Within r2SCAN, Li2RhGe2 (space group R-3m, no. 166) is found to have an unscreened free-carrier plasma energy ħω_p of 5.84 eV, a minimum unscreened plasma energy over polarizations of 5.40 eV, a lowest-energy plasmon of 18.49 eV, a localised surface plasmon Q factor (−ε1/ε2) for 633 nm light of 0.22, a total solar absorptance of an opaque surface of 43 % and a T_lum (film thickness 10 nm) of 30 %.

CuGeTe4 (space group C2/m) was studied in r2SCAN+rVV10, where its unscreened free-carrier plasma energy ħω_p equals 6.79 eV, its minimum unscreened plasma energy over polarizations equals 5.96 eV, its lowest-energy plasmon equals 17.44 eV, its localised surface plasmon Q factor (−ε1/ε2) for 633 nm light equals 2.1, its total solar absorptance of an opaque surface equals 19 % and its T_lum (film thickness 10 nm) equals 29 %.